formula & symmetry & method & result \\
\hline
YTi2N3 & I4/mmm & r2SCAN & min. optical phonon freq. at Γ (imag. as negative) 185.4 cm^-1 \\
monoclinic Pd₂Yb₅ & C2/c, #15 & r2SCAN & average Bader charge of Yb 0.91 e; average Bader charge of Pd -2.29 e \\
rhombohedral F₆IrRa & R3̄m, #166 & r2SCAN & net magnetic moment μ 0.1 μB/atom \\
triclinic Gd₃La₁₃O₂₄ & P1, #1 & r2SCAN & lanthanum 5d occupation number per atom 1.2; La 5d-band center vs. VBM (occupied states) -1.66 eV; lanthanum 4f occupation number per atom 0.2; La 4f-band center vs. VBM (occupied states) -0.80 eV; gadolinium 5d occupation number per atom 1.2; Gd 5d-band center vs. VBM (occupied states) -1.63 eV \\